Calculated properties

monoclinic CaMgGe2O6 (space group C2/c, monoclinic), Ge-site vacancy (VGe); HSE06 hybrid DFT (remark: further charges may be stable); transition level above valence band (+2/+1): 0.68 eV; transition level below conduction band (+2/+1): 4.49 eV; transition level above valence band (+1/0): 1.38 eV; transition level below conduction band (+1/0): 3.79 eV; transition level above valence band (0/-1): 2.53 eV; transition level below conduction band (0/-1): 2.64 eV
cubic Ca3In2Si3O12 (space group Ia-3d, cubic), Ca-site vacancy (VCa); DD-RSH-CAM (remark: further charges may be stable); transition level above valence band (-1/-2): 2.93 eV; transition level below conduction band (-1/-2): 4.60 eV
AgInGeTe4 (space group I-4), Pr on Ag's site; r2SCAN+rVV10 with HSE06 band edges (remark: further charges may be stable; 4f levels left out); transition level above valence band (+2/+1): 0.74 eV; transition level below conduction band (+2/+1): 0.60 eV
molybdenite (MoS2) (space group P63/mmc, hexagonal), Bi at the S position (BiS); DD-RSH-CAM; transition level above valence band (0/-1): 0.26 eV; transition level below conduction band (0/-1): 1.21 eV
HgCd7Te8 (space group F-43m), interstitial Cd; r2SCAN+rVV10 with HSE06 band edges (remark: further charges may be stable); transition level above valence band (+2/+1): 1.24 eV; transition level below conduction band (+2/+1): 0.04 eV; transition level above valence band (+1/0): 1.27 eV; transition level below conduction band (+1/0): 0.01 eV
triclinic La4Zr3O12 (space group P1, triclinic), Hf at the La position (HfLa), on the 1a site, fractional coordinates 0.56, 0.09, 0.26; HSE06 hybrid DFT; transition level above valence band (+1/0): 4.67 eV; transition level below conduction band (+1/0): 0.80 eV; transition level above valence band (0/-1): 4.98 eV; transition level below conduction band (0/-1): 0.49 eV
zincblende GeSi, Sb at the Ge position (SbGe); r2SCAN with HSE06 band edges (remark: further charges may be stable); transition level above valence band (+1/0): 1.07 eV; transition level below conduction band (+1/0): 0.02 eV
monoclinic La4Al2O9 (space group P21/c, monoclinic), La self-interstitial (La_i); HSE06 hybrid DFT; transition level above valence band (+3/+2): 4.26 eV; transition level below conduction band (+3/+2): 1.45 eV; transition level above valence band (+2/+1): 4.75 eV; transition level below conduction band (+2/+1): 0.97 eV; transition level above valence band (+1/0): 5.14 eV; transition level below conduction band (+1/0): 0.58 eV
β-Ga2O3 (space group C2/m), Be on Ga's site next to Ge on Ga's site; PBE0; transition level above valence band (+1/0): 1.24 eV
cubic C (space group Fd-3m, cubic), B-vacancy pair (BC–VC); r2SCAN meta-GGA; transition level above valence band (+1/0): 0.47 eV; transition level above valence band (0/-1): 1.38 eV; transition level above valence band (-1/-2): 3.77 eV
cubic Sc4C3 (space group I-43d, cubic), N at the C position (NC); HSE06 hybrid DFT (remark: further charges may be stable); transition level above valence band (+1/0): 1.01 eV; transition level below conduction band (+1/0): 0.00 eV
wurtzite AlAs (space group P63mc), As vacancy; r2SCAN with HSE06 band edges (remark: further charges may be stable); transition level above valence band (+3/+1): 0.18 eV; transition level below conduction band (+3/+1): 2.21 eV; transition level above valence band (+1/0): 1.25 eV; transition level below conduction band (+1/0): 1.14 eV; transition level above valence band (0/-1): 1.32 eV; transition level below conduction band (0/-1): 1.07 eV